| formula | symmetry | system | measured | method | remark | result |
|---|---|---|---|---|---|---|
| orthorhombic Ba$_4$CuAg$_3$ | Pmm2, no. 25 | - | - | r2SCAN | - | reflectance (450 nm) 41 %; reflectance (550 nm) 51 %; reflectance (633 nm) 56 %; reflectance (650 nm) 58 % |
| monoclinic Ba$_2$GeAs$_2$ | P2$_1$/c, no. 14 | - | - | r2SCAN+rVV10 | - | vibrational free energy (50 K) 21 meV/atom; vibrational free energy (100 K) 15 meV/atom; vibrational free energy (200 K) -12 meV/atom; vibrational free energy (298 K) -51 meV/atom; vibrational free energy (600 K) -213 meV/atom; vibrational free energy (1000 K) -487 meV/atom |
| monoclinic Ag$_3$OF | P2$_1$/c, no. 14 | - | - | r2SCAN shifted to the HSE06 gap | - | refractive index at long wavelengths 2.90; electronic permittivity 8.41; refractive index at 589 nm 3.24; birefringence at long wavelengths 0.469; birefringence at 589 nm 0.963; onset of direct absorption at 1 per μm 1.16 eV |
| orthorhombic CaRu$_2$O$_6$ | Pnma, no. 62 | - | - | r2SCAN | - | shear modulus 85.5 GPa; Young's modulus 216 GPa; Poisson ratio 0.26; density 5.38 g/cm³; hydrostatic bulk modulus 150 GPa; universal anisotropy index 0.65 |
| trigonal ordered ZnSe$_{0.8}$S$_{0.2}$ | P3m1, no. 156 | - | - | HSE06 with spin-orbit coupling where it matters, averaged at 300 K, over all directions | - | mean hole mass in HSE06 0.65 mₑ |
| rhombohedral lanthanum ferrite | R$\bar{3}$c, no. 167 | - | LaFeO3 (orthorhombic perovskite, Pnma): saturation moment per atom = 0.0088 μB (single crystal, in a saturating field, weak ferromagnetic moment of canted antiferromagnet, bulk) | PBEsol | - | magnetic moment 0.59 μB/atom |
| triclinic K$_4$PtP$_2$S$_8$ | P$\bar{1}$, no. 2 | - | - | MACE-MPA-0+D3(BJ) (machine-learned potential) | - | shear modulus (Hill average) 9.41 GPa; Young's modulus (Hill average) 24.47 GPa; Poisson's ratio (Hill average) 0.300; longitudinal speed of sound in a polycrystal 3.359 km/s; transverse speed of sound in a polycrystal 1.794 km/s; elastic Debye temperature 203.1 K |
| cubic ordered Ga$_{0.875}$Al$_{0.125}$ | Fm$\bar{3}$m, no. 225 | - | - | LAK | - | density of states within about 0.2 eV of the Fermi level 0.380 states/eV per atom |
| HgCdTe2 | R3m | - | - | HSE06 + SOC | - | undoped Seebeck coefficient (a, 300 K) -436 μV/K; undoped Seebeck coefficient (a, 600 K) -216 μV/K; undoped Seebeck coefficient (a, 900 K) -149 μV/K; undoped Seebeck coefficient (c, 300 K) -441 μV/K; undoped Seebeck coefficient (c, 600 K) -210 μV/K; undoped Seebeck coefficient (c, 900 K) -140 μV/K |
| hexagonal Ag$_2$HfF$_6$ | P$\bar{6}$2m, no. 189 | - | - | r2SCAN | signs depend on the cell's orientation | second-harmonic coefficient (d11) -1.38 pm/V |
| orthorhombic TbPS | Pnma, no. 62 | - | - | r2SCAN | - | mean on site force constant (Tb) 139 N/m; mean on site force constant (P) 153 N/m; mean on site force constant (S) 128 N/m |
| tetragonal BiThTe | P4/nmm, no. 129 | spin-orbit: if heavy | - | the Boltzmann equation for a metal (r2SCAN, scaled by Ziman's formula, with PBEsol's spin-orbit correction) | - | phonon-limited resistivity at 77 K by Ziman's formula in r2SCAN, with any correction for spin-orbit coupling 6.57 μΩ cm |
| Y$_{0.375}$Sc$_{0.625}$AlO$_3$ | Pnma, no. 62 | chemically disordered alloy | - | r2SCAN | - | formation energy -3.58 eV/atom |
| B2 FeCo | Pm-3m | (111) surface, ending in half a plane of Fe over Co | - | r2SCAN | - | tensile surface stress averaged over directions 1.9 N/m |
| Na4TiS4 | P-421c | - | - | r2SCAN shifted to the HSE06 gap | - | onset of direct absorption at 1 per μm 3.41 eV; computed onset above band gap 0.03 eV; onset of direct absorption at 10 per μm 3.67 eV; direct absorption at 589 nm 0.00 per μm; efficiency of an ideal solar cell 0.5 μm thick by direct absorption 1.6 % |
| TlNbOBr4 | C2 | holes | - | r2SCAN + SOC | - | Seebeck coefficient at 300 K (doping 1e+18 per cm³) 469 μV/K; Seebeck coefficient at 300 K (doping 1e+19 per cm³) 275 μV/K; Seebeck coefficient at 300 K (doping 1e+20 per cm³) 113 μV/K; Seebeck coefficient at 300 K (doping 1e+21 per cm³) 47 μV/K |